selenium(VI) oxide (space group P6₃22) was studied in DFT-PBEsol, where its cell volume V equals 73.91 Å³, its number of atoms in the cell equals 8 and its volume per atom equals 9.239 Å³.
CaSrTi₂O₆ (space group P4mm) was studied in MACE-MPA-0+D3(BJ) (machine-learned potential), where its volume of the unit cell equals 118.4 Å³ and its number of formula units Z equals 1.
Within PET-OMat-S (machine-learned potential), Y₂ZnFe₃ (space group R3̄m) is found to have a cell volume V (hexagonal axes) of 294.6 Å³ and a number of formula units Z of 3.
CdHg₄STe₄ (space group Cm) was studied in PET-MAD-S 1.6 (machine-learned potential), where its cell volume V equals 667.5 Å³ and its number of atoms in the cell equals 20.